Q: What does HSE06 hybrid DFT give for O-site F in a-Hf2Si2N2O5 (mean over sites) (remark: this method missed its lab check in oxides; a learned potential made the glass; only 3 of 6 sites gave a value)?
A: The vertical level position in the gap measured from E_V, charge change 0 to +1 is 2.29 eV, the energy separation from the vertical 0 → +1 level up to the conduction band edge is 2.12 eV, the vertical level position in the gap measured from E_V, charge change -1 to 0 is 0.71 eV and the energy separation from the vertical -1 → 0 level up to the conduction band edge is 3.66 eV.

Task: estimate the HSE06 hybrid DFT result for O vacancy in amorphous Ga2O3 (mean over sites) (remark: this method missed its lab check; a learned potential made the glass; only 2 of 6 sites gave a value).
Answer: vertical level position in the gap measured from E_V, charge change -1 to -2 4.87 eV and energy separation from the vertical -1 → -2 level up to the conduction band edge -1.04 eV

Q: What does HSE06 hybrid DFT give for Ta-site Y in a-Ta2O5 (mean over sites) (remark: this method missed its lab check; a learned potential made the glass)?
A: The vertical level position in the gap measured from E_V, charge change -1 to -2 is 3.16 eV and the energy separation from the vertical -1 → -2 level up to the conduction band edge is 1.73 eV.

Q: What does HSE06 hybrid DFT give for Hf-site Zn in a-HfO2 (mean over sites) (remark: this method missed its lab check; a learned potential made the glass)?
A: The vertical level position in the gap measured from E_V, charge change -1 to -2 is 2.74 eV and the energy separation from the vertical -1 → -2 level up to the conduction band edge is 2.87 eV.

Q: What does HSE06 hybrid DFT give for La-site Ba in a-La2O3 (mean over sites) (remark: this method missed its lab check; a learned potential made the glass)?
A: The vertical level position in the gap measured from E_V, charge change 0 to -1 is 2.38 eV and the energy separation from the vertical 0 → -1 level up to the conduction band edge is 2.40 eV.

Task: estimate the HSE06 hybrid DFT result for Al-site Au in a-Al3NO3 (mean over sites) (remark: this method missed its lab check in oxides; a learned potential made the glass).
Answer: vertical level position in the gap measured from E_V, charge change 0 to -1 4.03 eV, energy separation from the vertical 0 → -1 level up to the conduction band edge 0.54 eV, vertical level position in the gap measured from E_V, charge change -1 to 0 1.10 eV, energy separation from the vertical -1 → 0 level up to the conduction band edge 3.47 eV, vertical level position in the gap measured from E_V, charge change -1 to -2 4.31 eV and energy separation from the vertical -1 → -2 level up to the conduction band edge 0.26 eV